Crystal  Space group  Method  Result
monoclinic Ga4MgO7  C2/c, monoclinic  r2SCAN shifted to the HSE06 gap  refractive index along the a axis at 589 nm 1.74; b-axis refractive index at 589 nm 1.77; refractive index n for 589 nm light polarised normal to (001) 1.78
trigonal copper(I) phosphate (Cu3PO4)  P-3m1, trigonal  r2SCAN shifted to the HSE06 gap  n⊥c (λ = 589 nm) 2.26; index of refraction for c-polarized light (589 nm) 2.21
C13H12S2  P21212  r2SCAN+rVV10 shifted to the HSE06 gap  refractive index along the a axis at 589 nm 1.92; b-axis refractive index at 589 nm 2.10; index of refraction for c-polarized light (589 nm) 1.81
monoclinic Se4Te  Cc, monoclinic  r2SCAN+rVV10 shifted to the HSE06 gap  589 nm refractive index for polarization 31° off the c-axis 3.55; index of refraction at 589 nm along a principal axis tilted 59° from a 3.76; b-axis refractive index at 589 nm 4.30
KLiPbSe2  C2/m  r2SCAN+rVV10 shifted to the HSE06 gap  589 nm refractive index for polarization 47° off the c-axis 2.59; b-axis refractive index at 589 nm 2.60; index of refraction at 589 nm along a principal axis tilted 40° from a 2.75
triclinic CrO7P2  P-1, triclinic  r2SCAN+U shifted to the HSE06 gap  principal refractive index at 589 nm (39° from b) 1.67; index of refraction at 589 nm along a principal axis tilted 6° from a 1.72; 589 nm refractive index for polarization 51° off the c-axis 1.76
rhombohedral Br2GeSc2  R-3m, rhombohedral  r2SCAN+rVV10 shifted to the HSE06 gap  n⊥c (λ = 589 nm) 1.33; index of refraction for c-polarized light (589 nm) 3.63
NaCu3Te2  R-3m  r2SCAN shifted to the HSE06 gap  n⊥c (λ = 589 nm) 3.62; index of refraction for c-polarized light (589 nm) 3.61
rhombohedral O6Tl6U  R-3, rhombohedral  r2SCAN shifted to the HSE06 gap  n⊥c (λ = 589 nm) 2.67; index of refraction for c-polarized light (589 nm) 2.60
tetragonal Br4I2SeTl2  I4/m, tetragonal  r2SCAN+rVV10 shifted to the HSE06 gap  n⊥c (λ = 589 nm) 3.00; index of refraction for c-polarized light (589 nm) 3.75
monoclinic La2NpTe6Tl3  C2/m, monoclinic  r2SCAN+rVV10 shifted to the HSE06 gap  b-axis refractive index at 589 nm 3.53; refractive index at 589 nm normal to the bc plane 3.52; index of refraction for c-polarized light (589 nm) 3.54
Na3Ba2UO6  C2/m  r2SCAN+U shifted to the HSE06 gap  refractive index at 589 nm approximately along c* 1.81; index of refraction at 589 nm along a principal axis tilted 4° from a 1.89; b-axis refractive index at 589 nm 1.90
orthorhombic Bi3Br2LiO4  Amm2, orthorhombic  r2SCAN shifted to the HSE06 gap  refractive index along the a axis at 589 nm 2.38; b-axis refractive index at 589 nm 2.39; index of refraction for c-polarized light (589 nm) 2.25
monoclinic K2NiZr2F12·6H2O  P2_1/c, monoclinic  r2SCAN+U shifted to the HSE06 gap  589 nm refractive index for polarization 47° off the c-axis 1.47; b-axis refractive index at 589 nm 1.48; index of refraction at 589 nm along a principal axis tilted 24° from a 1.49
triclinic MnC4H4O4·4H2O  P-1, triclinic  r2SCAN+U+rVV10 shifted to the HSE06 gap  principal refractive index at 589 nm (50° from b) 1.51; principal refractive index at 589 nm (53° from b) 1.60; 589 nm refractive index for polarization 28° off the c-axis 1.67
rhombohedral BiNaO6Y2  R3, rhombohedral  r2SCAN shifted to the HSE06 gap  n⊥c (λ = 589 nm) 2.04; index of refraction for c-polarized light (589 nm) 2.00
CaPb3S4  Cmmm  r2SCAN+rVV10 shifted to the HSE06 gap  refractive index along the a axis at 589 nm 3.78; b-axis refractive index at 589 nm 3.66; index of refraction for c-polarized light (589 nm) 3.75
orthorhombic Bi2Cs2Se5Zn  Pnma, orthorhombic  r2SCAN shifted to the HSE06 gap + spin-orbit coupling  refractive index along the a axis at 589 nm 3.08; b-axis refractive index at 589 nm 3.75; index of refraction for c-polarized light (589 nm) 3.61
tetragonal HfMgMoO6  P4_2nm, tetragonal  r2SCAN shifted to the HSE06 gap  n⊥c (λ = 589 nm) 2.42; index of refraction for c-polarized light (589 nm) 2.49
Na4NiTeO6  P-1  r2SCAN+U shifted to the HSE06 gap  n(589 nm, E nearly ⊥ ac) 1.75; 589 nm refractive index for polarization 7° off the c-axis 1.80; index of refraction at 589 nm along a principal axis tilted 8° from a 1.81
MgHgZnF6  P-31c  r2SCAN shifted to the HSE06 gap  n⊥c (λ = 589 nm) 1.56; index of refraction for c-polarized light (589 nm) 1.55
monoclinic S6ScSr2U  P2_1/c, monoclinic  r2SCAN shifted to the HSE06 gap  index of refraction at 589 nm along a principal axis tilted 5° from a 2.61; b-axis refractive index at 589 nm 2.64; refractive index at 589 nm approximately along c* 2.64
Cs2Ca2NpS6  C2/m  r2SCAN+rVV10 shifted to the HSE06 gap  589 nm refractive index for polarization 6° off the c-axis 2.62; index of refraction at 589 nm along a principal axis tilted 24° from a 3.00; principal refractive index at 589 nm (20° from b) 3.24
monoclinic Cl6CuKMo  C2/c, monoclinic  r2SCAN+U+rVV10 shifted to the HSE06 gap  b-axis refractive index at 589 nm 1.72; 589 nm refractive index for polarization 13° off the c-axis 1.83; index of refraction at 589 nm along a principal axis tilted 16° from a 2.29